ZnIn2GeO6 (space group R3) by r²SCAN (remark: signs depend on the cell's orientation) -> r13^el -0.24 pm/V, r33^el 0.33 pm/V, r51^el -0.26 pm/V, r11^el -0.33 pm/V, r22^el -0.12 pm/V, r41^el 0.00 pm/V
Sc4Ir2CuZn intermetallic (space group R-3m) by r²SCAN -> V_zz(Cu) 0.15 ×10²¹ V/m², η of the EFG at Cu 0.00, absolute value of eQV_zz/h at the copper nucleus 0.773 MHz, highest Cu NQR frequency 0.387 MHz, V_zz(Zn) -0.23 ×10²¹ V/m², η of the EFG at Zn 0.00
francium lithium telluride (FrLi3Te2) (space group C2/m) by r²SCAN+rVV10 shifted to the HSE06 gap -> n_a(589 nm) 2.27, refractive index n_b at 589 nm 2.27, RI (λ = 589 nm, ⊥ ab plane) 2.30
barium gallium hydride (BaGa2H2) (space group P-3m1), (01-11) slab, H termination above Ga by r²SCAN -> work function 3.4 eV
radium magnesium arsenide (RaMg2As2) (space group P-3m1) by r²SCAN+rVV10 -> V_zz(Ra) -15.9 ×10²¹ V/m², η of the EFG at Ra 0.00, V_zz(Mg) -0.009 ×10²¹ V/m², η of the EFG at Mg 0.00, absolute value of eQV_zz/h at the magnesium nucleus 0.044 MHz, highest Mg NQR frequency 0.013 MHz
Sr3Au3Ga intermetallic (space group C2/m) by r²SCAN -> (ρλ)_max (worst transport axis) 45.4 ×10⁻¹⁶ Ω m²
hafnium zirconium titanium oxide (HfZr2TiO8) (space group C2/m), neutral zirconium vacancy defect (VZr), 36-atom supercell by DD-r²SCANH -> calculated E_gap (HOMO-LUMO) 2.833 eV, net spin magnetization integrated over the cell 4 Bohr magnetons, maximum site-projected spin moment 1.099 Bohr magnetons
Ti3Nb2Ru3 intermetallic (space group Cmmm), +1.5% shear deformation between [010] and [100] by r²SCAN -> mean distance to the closest neighbouring atom 2.668 angstrom, minimum distance from Ru to its nearest neighbors 2.665 angstrom, maximum first-shell bond length around ruthenium 2.744 angstrom
Pd3Au2Sn2 intermetallic (space group C2/m) by r²SCAN -> unscreened Drude plasma frequency ħω_p 6.00 eV, minimum unscreened ħω_p over polarizations 4.84 eV, −Re(ε)/Im(ε) at a wavelength of 633 nm 0.48, solar absorptivity of the opaque material 33 %, visible light transmittance of a 10 nm film 29 %, hyperbolic bandwidth 0.00 eV
Y4AsTe2Se (space group P2/m) by r²SCAN+rVV10 -> electronic density of states N(E_F) with SO coupling 0.37 per eV per atom
Ca4As2ClI (space group R-3m) by GGA-PBEsol (remark: without LO-TO splitting) -> highest phonon wavenumber at q = 0 (without LO–TO splitting) 237 cm^-1
HfZrMoAu (space group P4mm) by r²SCAN -> (ρλ)_max (worst transport axis) 10.9 ×10⁻¹⁶ Ω m²
Ag13Cu4Te3I15 (space group Pmm2) by r²SCAN+rVV10 -> atomic volume 32 Å³ per atom
calcium indium tin oxide (CaIn2SnO6) (space group R3) by GW (G0W0@HSE06) -> calculated largest E_g near the Fermi energy 3.770 eV, calculated E_gap (HOMO-LUMO) 3.770 eV
ZrTi4Ir intermetallic (space group C2/m) by r²SCAN -> atomic volume 17 Å³ per atom
cesium lead telluride (Cs2Pb2Te3) (space group C2/c) by r²SCAN+rVV10 -> atomic volume 43 Å³ per atom